DFT results

Calculations on TaVB4 [P6/mmm] with DFT (r2SCAN) yield an absorption of a small sphere in water (400 to 700 nm) of 21 μm²/μm³ and an absorption of a small sphere in water (700 to 1350 nm) of 2.8 μm²/μm³. Calculations on SrTl3 [Pm-3m] with DFT (r2SCAN) yield an absorption of a small sphere in water (400 to 700 nm) of 20 μm²/μm³ and an absorption of a small sphere in water (700 to 1350 nm) of 1.8 μm²/μm³. Calculations on Ti3Nb3Ge4 [Amm2] with DFT (r2SCAN) yield an absorption of a small sphere in water (400 to 700 nm) of 13 μm²/μm³ and an absorption of a small sphere in water (700 to 1350 nm) of 5.1 μm²/μm³. With DFT (r2SCAN), we obtain for Pd6AgGa [P4/mmm] an absorption of a small sphere in water (400 to 700 nm) of 20 μm²/μm³ and an absorption of a small sphere in water (700 to 1350 nm) of 4.6 μm²/μm³. Calculations on Sc6SeS5 [C2/m] with DFT (r2SCAN) yield an absorption of a small sphere in water (400 to 700 nm) of 50 μm²/μm³ and an absorption of a small sphere in water (700 to 1350 nm) of 5.1 μm²/μm³. With DFT (r2SCAN), we obtain for Sr2Pt3AuSn4 [P-4m2] an absorption of a small sphere in water (400 to 700 nm) of 30 μm²/μm³ and an absorption of a small sphere in water (700 to 1350 nm) of 5.6 μm²/μm³. With DFT (r2SCAN), we obtain for Sc2Zn6Sn3 [P-62m] an absorption of a small sphere in water (400 to 700 nm) of 9.2 μm²/μm³ and an absorption of a small sphere in water (700 to 1350 nm) of 2.1 μm²/μm³. With r2SCAN+rVV10, we obtain for La4Bi2SbN2 [C2/m] an absorption of a small sphere in water (400 to 700 nm) of 13 μm²/μm³ and an absorption of a small sphere in water (700 to 1350 nm) of 6.4 μm²/μm³. With DFT (r2SCAN), we obtain for Sr4YTi3O12 [Im-3m] an absorption of a small sphere in water (400 to 700 nm) of 0.25 μm²/μm³ and an absorption of a small sphere in water (700 to 1350 nm) of 1.5 μm²/μm³. With DFT (r2SCAN), we obtain for Ni3B [P2_1/m] an absorption of a small sphere in water (400 to 700 nm) of 21 μm²/μm³ and an absorption of a small sphere in water (700 to 1350 nm) of 4.5 μm²/μm³. Calculations on AgAu3Ga [P2_1/m] with DFT (r2SCAN) yield an absorption of a small sphere in water (400 to 700 nm) of 21 μm²/μm³ and an absorption of a small sphere in water (700 to 1350 nm) of 2.6 μm²/μm³. With DFT (r2SCAN), we obtain for NiZn [C2/m] an absorption of a small sphere in water (400 to 700 nm) of 19 μm²/μm³ and an absorption of a small sphere in water (700 to 1350 nm) of 5.9 μm²/μm³. Calculations on CaAu2Sn2 [P4/nmm] with DFT (r2SCAN) yield an absorption of a small sphere in water (400 to 700 nm) of 18 μm²/μm³ and an absorption of a small sphere in water (700 to 1350 nm) of 6.6 μm²/μm³. Calculations on Ca6Ag5 [Immm] with DFT (r2SCAN) yield an absorption of a small sphere in water (400 to 700 nm) of 57 μm²/μm³ and an absorption of a small sphere in water (700 to 1350 nm) of 5.2 μm²/μm³. With DFT (r2SCAN), we obtain for Hf3Cu4Sn4 [I-42m] an absorption of a small sphere in water (400 to 700 nm) of 12 μm²/μm³ and an absorption of a small sphere in water (700 to 1350 nm) of 2.6 μm²/μm³. With DFT (r2SCAN), we obtain for Mg2PtAu4 [I4/mmm] an absorption of a small sphere in water (400 to 700 nm) of 18 μm²/μm³ and an absorption of a small sphere in water (700 to 1350 nm) of 3.4 μm²/μm³. With DFT (r2SCAN), we obtain for Rb3Be2F8 [R-3m] an absorption of a small sphere in water (400 to 700 nm) of 2.2 μm²/μm³ and an absorption of a small sphere in water (700 to 1350 nm) of 2.5 μm²/μm³. With DFT (r2SCAN), we obtain for CaAg2In [P63/mmc] an absorption of a small sphere in water (400 to 700 nm) of 33 μm²/μm³ and an absorption of a small sphere in water (700 to 1350 nm) of 3.6 μm²/μm³. Calculations on Ba2RhPdBi4 [Amm2] with r2SCAN+rVV10 yield an absorption of a small sphere in water (400 to 700 nm) of 21 μm²/μm³ and an absorption of a small sphere in water (700 to 1350 nm) of 7.4 μm²/μm³. With DFT (r2SCAN), we obtain for Co2VSi [P4/mmm] an absorption of a small sphere in water (400 to 700 nm) of 9.7 μm²/μm³ and an absorption of a small sphere in water (700 to 1350 nm) of 4.3 μm²/μm³. Calculations on Ag5Au6Sn [Immm] with DFT (r2SCAN) yield an absorption of a small sphere in water (400 to 700 nm) of 27 μm²/μm³ and an absorption of a small sphere in water (700 to 1350 nm) of 1.7 μm²/μm³. Calculations on Ga5Al2 [C2/c] with DFT (r2SCAN) yield an absorption of a small sphere in water (400 to 700 nm) of 3.9 μm²/μm³ and an absorption of a small sphere in water (700 to 1350 nm) of 1.4 μm²/μm³. With DFT (r2SCAN), we obtain for Pd8PtZn2 [C2/m] an absorption of a small sphere in water (400 to 700 nm) of 16 μm²/μm³ and an absorption of a small sphere in water (700 to 1350 nm) of 3.3 μm²/μm³. Calculations on Ba3Pd8In [R3m] with DFT (r2SCAN) yield an absorption of a small sphere in water (400 to 700 nm) of 17 μm²/μm³ and an absorption of a small sphere in water (700 to 1350 nm) of 4.0 μm²/μm³. Calculations on Ca2Pd3Ga4Si [P-4m2] with DFT (r2SCAN) yield an absorption of a small sphere in water (400 to 700 nm) of 25 μm²/μm³ and an absorption of a small sphere in water (700 to 1350 nm) of 4.4 μm²/μm³. Calculations on Nb2Te2S [P21/m] with DFT (r2SCAN) yield an absorption of a small sphere in water (400 to 700 nm) of 9.3 μm²/μm³ and an absorption of a small sphere in water (700 to 1350 nm) of 5.6 μm²/μm³. Calculations on BiIn3Te4 [Immm] with r2SCAN+rVV10 yield an absorption of a small sphere in water (400 to 700 nm) of 13 μm²/μm³ and an absorption of a small sphere in water (700 to 1350 nm) of 7.2 μm²/μm³. Calculations on ScMn3Ge2 [P6_3/mmc] with DFT (r2SCAN) yield an absorption of a small sphere in water (400 to 700 nm) of 15 μm²/μm³ and an absorption of a small sphere in water (700 to 1350 nm) of 5.8 μm²/μm³. With DFT (r2SCAN), we obtain for CaZn2Al4 [Cmmm] an absorption of a small sphere in water (400 to 700 nm) of 8.3 μm²/μm³ and an absorption of a small sphere in water (700 to 1350 nm) of 2.9 μm²/μm³. With DFT (r2SCAN), we obtain for TiAl [Pnma] an absorption of a small sphere in water (400 to 700 nm) of 14 μm²/μm³ and an absorption of a small sphere in water (700 to 1350 nm) of 4.4 μm²/μm³. With DFT (r2SCAN), we obtain for Cu6ZnSi [P-6m2] an absorption of a small sphere in water (400 to 700 nm) of 23 μm²/μm³ and an absorption of a small sphere in water (700 to 1350 nm) of 2.1 μm²/μm³. With DFT (r2SCAN), we obtain for Ni5CuAl4 [P4/mmm] an absorption of a small sphere in water (400 to 700 nm) of 24 μm²/μm³ and an absorption of a small sphere in water (700 to 1350 nm) of 5.9 μm²/μm³.